{"formula": "β-HgS", "sg": "F-43m", "xc": "r2SCAN+D4", "cell volume [Å³]": 206.9, "number of atoms in the cell": 8}
{"formula": "Ba16GaZr3O24", "sg": "P1", "xc": "r2SCAN0", "cell volume [Å³]": 792.0, "number of formula units Z": 1}
{"formula": "TiMo3S5Te3", "sg": "P3m1", "xc": "r2SCAN+D3(BJ)", "cell volume (Z = 1) [Å³]": 248.1}
{"formula": "Sb2S3", "sg": "P2_1/m", "xc": "DFT-PBEsol", "cell volume (10 atoms) [Å³]": 240.2, "volume per atom [Å³]": 24.02}
{"formula": "CaY2F8", "sg": "C2/m", "xc": "r2SCAN+D3(BJ)", "cell volume (22 atoms) [Å³]": 335.0, "volume per atom [Å³]": 15.23}
{"formula": "CaMgSi", "sg": "P4/nmm", "xc": "vdW-DF3-opt1", "cell volume (6 atoms) [Å³]": 136.4}
{"formula": "Ga3AlSb2P2", "sg": "Cmm2", "xc": "DFT-PBEsol", "cell volume [Å³]": 386.7, "number of atoms in the cell": 16}
{"formula": "RaP2", "sg": "P2_1/c", "xc": "r2SCAN+rVV10", "cell volume (18 atoms) [Å³]": 508.7}
{"formula": "YCrRh6", "sg": "P4/mmm", "xc": "MACE-MPA-0 (machine-learned potential)", "cell volume (8 atoms) [Å³]": 121.4}
{"formula": "LaRhGe", "sg": "P6_3/mmc", "xc": "MACE-MPA-0 (machine-learned potential)", "cell volume (Z = 2) [Å³]": 136.3}
{"formula": "MgNi2O4", "sg": "Fddd", "xc": "SevenNet-l3i5 (machine-learned potential)", "remark": "not the ground state", "cell volume [Å³]": 575.8, "number of formula units Z": 8}
{"formula": "Pd2AuZn3", "sg": "P4/mmm", "xc": "PET-OMAD-S (machine-learned potential)", "cell volume (6 atoms) [Å³]": 85.38}
{"formula": "Sr4Ni3PtIn4", "sg": "Pm", "xc": "MACE-MPA-0 (machine-learned potential)", "cell volume (12 atoms) [Å³]": 291.0}
{"formula": "Li2SrAg2P2", "sg": "R-3m", "xc": "PET-MAD-S 1.6 (machine-learned potential)", "cell volume (hexagonal axes, Z = 3) [Å³]": 389.1, "volume per atom [Å³]": 18.53}
{"formula": "ordered Mg0.8Zn0.2Se", "sg": "I4/m", "xc": "DFT-PBE", "cell volume (20 atoms) [Å³]": 411.7, "volume per atom [Å³]": 20.59}
{"formula": "Li3Ti4O8", "sg": "R-3m", "xc": "DFT-r2SCAN", "cell volume (hexagonal axes) [Å³]": 436.5, "number of atoms in the cell": 45}
{"formula": "V2Ir3In", "sg": "P4/mmm", "xc": "DFT-HSE06", "cell volume [Å³]": 87.04, "number of formula units Z": 1, "volume per atom [Å³]": 14.51}
{"formula": "Zn4STe3", "sg": "P3m1", "xc": "DFT-r2SCAN", "cell volume [Å³]": 210.2, "number of atoms in the cell": 8}
{"formula": "YRhAl5", "sg": "P4/mmm", "xc": "MACE-MPA-0 (machine-learned potential)", "cell volume [Å³]": 126.8, "number of atoms in the cell": 7}
{"formula": "AlAs", "sg": "C2/m", "xc": "DFT-PBEsol", "cell volume [Å³]": 190.0, "number of atoms in the cell": 8}
{"formula": "CdZnSeTe", "sg": "P3m1", "xc": "PET-OMat-S (machine-learned potential)", "cell volume [Å³]": 119.3, "number of formula units Z": 1, "volume per atom [Å³]": 29.82}
{"formula": "BaPbZrNbO6", "sg": "P4/nmm", "xc": "DFT-PBEsol", "cell volume (Z = 2) [Å³]": 277.8}
{"formula": "Si2As2O7", "sg": "P-1", "xc": "r2SCAN+rVV10", "cell volume (Z = 4) [Å³]": 704.9, "volume per atom [Å³]": 16.02}
{"formula": "B2 NiAl", "sg": "Pm-3m", "xc": "CHGNet 0.3.0 (machine-learned potential)", "cell volume [Å³]": 24.05, "number of formula units Z": 1}